First-principles data

Ca2PdSi2 (C2/m)
functional: r2SCAN
shear modulus: 41.3 GPa
E-modulus: 104 GPa
ν: 0.27
volumetric mass density: 3.87 g/cm3
B: 74.2 GPa
Ranganathan–Ostoja-Starzewski anisotropy index: 0.27